Calculated properties

crystal; symmetry; theory; on-site magnetic moment m_U [μ_B]; on-site magnetic moment m_Se [μ_B]; on-site magnetic moment m_S [μ_B]
Li2USeS2; C2/m, No. 12; DFT (r2SCAN); 1.93; -0.07; -0.07